MACE-MPA-0 (machine-learned potential) gives TiRuGe in P-62m (remark: doubtful: it relaxed to a cell whose proportions differ from the given one's by over 8%) a volume of the conventional unit cell (9 atoms) of 135.7 Å³.
HSE06 hybrid DFT predicts that SrAlSnH in P3m1 has a volume of the conventional unit cell of 89.44 Å³ and a number of formula units Z of 1.
DFT-LDA predicts that RhRu₃ in P-6m2 has a volume of the conventional unit cell (Z = 1) of 52.54 Å³.
r2SCAN meta-GGA predicts that rhombohedral barium titanate has a volume of the conventional unit cell (hexagonal axes, 15 atoms) of 195.4 Å³.
EAM (force field) gives omega-titanium a volume of the conventional unit cell of 52.47 Å³, a number of atoms in the cell of 3 and a volume per atom of 17.49 Å³.
rSCAN gives KAgPo in P4/nmm a volume of the conventional unit cell (Z = 2) of 197.3 Å³ and a volume per atom of 32.89 Å³.
optB88-vdW predicts that Fe2P-type Pt₂Ge has a volume of the conventional unit cell of 143.5 Å³, a number of formula units Z of 3 and a volume per atom of 15.94 Å³.
MACE-MPA-0+D3(BJ) (machine-learned potential) gives Bi₂Te₅ in C2/m (remark: doubtful: it relaxed to a cell whose proportions differ from the given one's by over 8%) a volume of the conventional unit cell of 467.2 Å³ and a number of formula units Z of 2.
r2SCANh predicts that Li₄Cu₂Se₃ in P-3m1 has a volume of the conventional unit cell (9 atoms) of 152.4 Å³.
MACE-MPA-0 (machine-learned potential) predicts that CaAgInSi₂ in I-4m2 has a volume of the conventional unit cell (Z = 2) of 208.6 Å³.
r2SCAN meta-GGA gives CaNbO4 in P21/c a volume of the conventional unit cell (Z = 4) of 301.4 Å³ and a volume per atom of 12.56 Å³.
BLYP predicts that NiIn₂ in Fm-3m has a volume of the conventional unit cell of 261.0 Å³ and a number of atoms in the cell of 12.
HSE06 hybrid DFT predicts that Sc₂Co₄BCSi₂ in Amm2 has a volume of the conventional unit cell of 223.6 Å³ and a number of atoms in the cell of 20.
r2SCAN meta-GGA predicts that TaTc in Pm-3m has a volume of the conventional unit cell of 31.88 Å³ and a number of formula units Z of 1.
rVV10 gives CuSnO₂ in Imma (remark: not the ground state) a volume of the conventional unit cell (16 atoms) of 281.8 Å³.
r2SCAN meta-GGA gives SrCo2GeN in Cmcm a volume of the conventional unit cell (Z = 4) of 293.4 Å³.